DFT results

| Formula | Space group | Case | Method | Remark | Result |
|---|---|---|---|---|---|
| V3MnFe2 | Cmmm, No. 65 | - | r²SCAN | - | saturation magnetization 0.27 T; Fermi-level spin polarization 51 % |
| SrMnFeAs2 | I-4m2, No. 119 | - | r²SCAN | - | Fermi-level density of states 0.080 per eV per atom |
| IrO2 (100) [P42/mnm] deposited on CaSnO3 (100) [Pnma] | - | - | r2SCAN+rVV10 | this method failed a lab check: work of separation | work of separation 3.11 J m⁻² |
| Si3GeSn2 | I-4m2, No. 119 | +3% biaxial strain in the (001) plane | GGA-PBEsol | - | lowest zone-center optical phonon frequency (negative if imaginary) 63.78 1/cm; lattice thermal conductivity (κxx + κyy + κzz)/3 at 300 K 39.67 W m⁻¹ K⁻¹; κph(300 K) perpendicular to the c axis 44.95 W m⁻¹ K⁻¹; average κL at 300 K (isotopically pure) 48.92 W m⁻¹ K⁻¹ |
| Ba3Sb2P | P-62m | at 300 K | r2SCAN+rVV10 | - | phonon frequency below which 50% of the heat is carried for a grain size of 100 nm 43 1/cm; phonon frequency below which 90% of the heat is carried for a grain size of 100 nm 93 1/cm |
| V3HgN2 | P63/mmc, No. 194 | - | r²SCAN | - | E_f -0.81 eV/atom |
| SrGa2P2 | R-3m, No. 166 | - | r²SCAN | - | E_hull 12 meV/atom; energy of cohesion 3.64 eV/atom; ρ 4.29 g/cc |
| Li2Nb3Cl9 | C2/m, No. 12 | - | r²SCAN | - | E_hull 25 meV/atom; energy of cohesion 4.11 eV/atom; ρ 2.83 g/cc |
| BaCeCuSe2S | Cmcm, No. 63 | - | r2SCAN+rVV10 | - | computed band gap 0.27 eV |
| Fe0.66Zr0.17Ga0.1Mo0.07 metallic glass | - | - | r²SCAN | a learned potential made the glass | cv (harmonic, 500 K) 0.368 J g⁻¹ K⁻¹; cv (harmonic, 600 K) 0.371 J g⁻¹ K⁻¹ |
| PbEuI4 | P2/m, No. 10 | - | r2SCAN+rVV10 shifted to the HSE06 gap | - | static index of refraction (electronic only) 2.07; high-frequency relative permittivity 4.29; n(589 nm) 2.15; birefringence Δn at long wavelengths 0.057; birefringence at 589 nm 0.076; direct-transition absorption onset at α = 1 × 10⁴ cm⁻¹ 2.92 eV |
| Hf3Pd4P3 | Pnma, No. 62 | - | r²SCAN | - | ħω_p (intraband, unscreened) 1.85 eV; lowest bare plasma energy over all polarisations 1.61 eV; lowest plasmon energy 19.16 eV; solar-weighted absorptance of an optically thick sample 49 %; visible light transmittance of a 10 nm film 21 %; width of the photon-energy range with hyperbolic dispersion 0.00 eV |